DFT results

Task: estimate the TM result for SnPbGeCSi8 (P1) (remark: doubtful: it includes the strain energy of another functional's geometry).
Answer: E<sub>mix</sub> (ref. SnPbGe<sub>2</sub>Si<sub>8</sub> and SnPbC<sub>2</sub>Si<sub>8</sub>, both P1) 28.75 meV/atom